DFT results

When Nb3Mo4 (space group I4/mmm) is calculated with r2SCAN meta-GGA, the C11 is 416 GPa, the C12 is 138 GPa, the C13 is 142 GPa, the C33 is 405 GPa, the C44 is 62.7 GPa and the C66 is 67.5 GPa.

We ran r2SCAN meta-GGA on B1 NbC and found that its C11 is 679 GPa, its C12 is 130 GPa and its C44 is 182 GPa. Experiment gives it a C11 of 620 GPa (rock salt, single crystal), a C12 of 200 GPa (rock salt, single crystal) and a C44 of 150 GPa (rock salt, single crystal).

When La4AsP2Se (space group P2/m) is calculated with r²SCAN+rVV10, the C44 is 61.9 GPa, the C55 is 61.7 GPa, the C66 is 46.7 GPa, the C15 is -21.6 GPa, the C25 is 21.3 GPa and the C35 is -0.3 GPa.

We ran r2SCAN meta-GGA on Co2PdSn4 (space group R-3m) and found that its C11 is 152 GPa, its C13 is 77.8 GPa, its C33 is 183 GPa, its C44 is 72.8 GPa and its C14 is -5.0 GPa.

We ran r2SCAN meta-GGA on GaRuO4 (space group P21/c) and found that its C44 is 151 GPa, its C55 is 110 GPa, its C66 is 160 GPa, its C15 is 50.8 GPa, its C25 is -26.6 GPa and its C35 is 28.3 GPa.

When Y2Ir3PdGa4 (space group P-4m2) is calculated with r2SCAN meta-GGA, the C11 is 175 GPa, the C12 is 122 GPa, the C13 is 140 GPa, the C33 is 194 GPa, the C44 is 33.4 GPa and the C66 is 44.3 GPa.

We ran r2SCAN meta-GGA on Ti4O3N (space group Pm-3m) and found that its C11 is 532 GPa, its C12 is 79.7 GPa and its C44 is 64.8 GPa.

When Ba2SrBN3 (space group P4/mmm) is calculated with r2SCAN meta-GGA, the C11 is 109 GPa, the C12 is 35.5 GPa, the C13 is 45.5 GPa, the C33 is 120 GPa, the C44 is 3.4 GPa and the C66 is 41.0 GPa.

When La2Pt8Ge (space group Amm2) is calculated with r2SCAN meta-GGA, the C44 is 50.6 GPa, the C55 is 71.2 GPa and the C66 is 50.6 GPa.

We ran r2SCAN meta-GGA on α-Tb2S3 and found that its C44 is 42.5 GPa, its C55 is 45.3 GPa and its C66 is 48.6 GPa.

When (ClO2)BF4 (space group Cc) is calculated with r²SCAN+rVV10, the C44 is 11.0 GPa, the C55 is 22.8 GPa, the C66 is 7.5 GPa, the C15 is 7.1 GPa, the C25 is 1.5 GPa and the C35 is 10.2 GPa.

When Ca2Si9B36C (space group Cm) is calculated with r2SCAN meta-GGA, the C11 is 320 GPa, the C12 is 66.6 GPa, the C13 is 89.7 GPa, the C22 is 327 GPa, the C23 is 117 GPa and the C33 is 294 GPa.

We ran r²SCAN+rVV10 on C13H14Cl2CoN2 (space group P21/m) and found that its C11 is 13.0 GPa, its C12 is 10.6 GPa, its C13 is 10.0 GPa, its C22 is 26.3 GPa, its C23 is 8.3 GPa and its C33 is 18.4 GPa.

We ran r2SCAN meta-GGA on Cu2P7 (space group C2/m) and found that its C44 is 48.1 GPa, its C55 is 60.7 GPa, its C66 is 57.8 GPa, its C15 is 18.6 GPa, its C25 is -11.7 GPa and its C35 is 20.0 GPa.

When Ba3PTe (space group P21/m) is calculated with r²SCAN+rVV10, the C44 is 3.9 GPa, the C55 is 12.9 GPa, the C66 is 22.0 GPa, the C15 is 1.3 GPa, the C25 is 0.1 GPa and the C35 is -0.1 GPa.

When SrTeSe2 (space group Pmn21) is calculated with r²SCAN+rVV10, the C44 is 9.2 GPa, the C55 is 25.7 GPa and the C66 is 12.0 GPa.

We ran r²SCAN+rVV10 on C7H10Al3FNO12P3 (space group P-1) and found that its C24 is 14.3 GPa, its C25 is -1.7 GPa, its C26 is 1.9 GPa, its C34 is 6.6 GPa, its C35 is -3.8 GPa and its C36 is -0.9 GPa.

When LiLa2RuO6 (space group P21/c) is calculated with r2SCAN meta-GGA, the C44 is 76.5 GPa, the C55 is 69.9 GPa, the C66 is 60.2 GPa, the C15 is 4.8 GPa, the C25 is -2.6 GPa and the C35 is -1.9 GPa.

When Ba3Cr2O7 (space group P-1) is calculated with r²SCAN+U, the C45 is 0.1 GPa, the C46 is -0.5 GPa and the C56 is 1.6 GPa.

We ran r²SCAN+rVV10 on C13H15O4P (space group P21) and found that its C11 is 16.6 GPa, its C12 is 11.7 GPa, its C13 is 14.8 GPa, its C22 is 18.1 GPa, its C23 is 11.3 GPa and its C33 is 35.3 GPa.

We ran r2SCAN meta-GGA on Ba2CaCu2HgO6 (Hg1212) and found that its C11 is 189 GPa, its C12 is 83.1 GPa, its C13 is 38.3 GPa, its C33 is 124 GPa, its C44 is 13.5 GPa and its C66 is 69.6 GPa.

We ran r2SCAN meta-GGA on Ta3FeB7 (space group Cmcm) and found that its C11 is 597 GPa, its C12 is 157 GPa, its C13 is 169 GPa, its C22 is 622 GPa, its C23 is 183 GPa and its C33 is 586 GPa.

When Ni(NO3)2 (space group R-3) is calculated with r²SCAN+U, the C15 is 0.1 GPa.

We ran r2SCAN meta-GGA on LaPd2As2 (space group P4/nmm) and found that its C11 is 166 GPa, its C12 is 84.3 GPa, its C13 is 96.3 GPa, its C33 is 173 GPa, its C44 is 45.8 GPa and its C66 is 29.0 GPa.

When MoRh6Zn5 (space group Cmmm) is calculated with r2SCAN meta-GGA, the C11 is 335 GPa, the C12 is 115 GPa, the C13 is 173 GPa, the C22 is 336 GPa, the C23 is 173 GPa and the C33 is 280 GPa.

When Sc2MoNi9 (space group P4/mmm) is calculated with r2SCAN meta-GGA, the C11 is 278 GPa, the C12 is 139 GPa, the C13 is 141 GPa, the C33 is 271 GPa, the C44 is 112 GPa and the C66 is 111 GPa.

When Zr2B (space group Cmcm) is calculated with r2SCAN meta-GGA, the C11 is 240 GPa, the C12 is 94.6 GPa, the C13 is 58.8 GPa, the C22 is 145 GPa, the C23 is 74.0 GPa and the C33 is 289 GPa.

When Nb2ZnIn (space group I4/mmm) is calculated with r2SCAN meta-GGA, the C11 is 171 GPa, the C12 is 173 GPa, the C13 is 99.2 GPa, the C33 is 220 GPa, the C44 is 98.5 GPa and the C66 is 117 GPa.

We ran r2SCAN meta-GGA on Ho3Co2Ge4 (space group C2/m) and found that its C46 is 9.1 GPa.

When TiPd8 (space group I4/mmm) is calculated with r2SCAN meta-GGA, the C11 is 291 GPa, the C12 is 107 GPa, the C13 is 169 GPa, the C33 is 229 GPa, the C44 is 93.1 GPa and the C66 is 33.5 GPa.

When MgIn2Te4 (space group R-3m) is calculated with r²SCAN+rVV10, the C11 is 56.7 GPa, the C12 is 24.6 GPa, the C13 is 12.1 GPa, the C33 is 42.3 GPa, the C44 is 9.3 GPa and the C14 is -2.0 GPa.

When Y6MgAl3 (space group P21/m) is calculated with r2SCAN meta-GGA, the C11 is 80.7 GPa, the C12 is 37.9 GPa, the C13 is 26.5 GPa, the C22 is 93.3 GPa, the C23 is 27.9 GPa and the C33 is 104 GPa.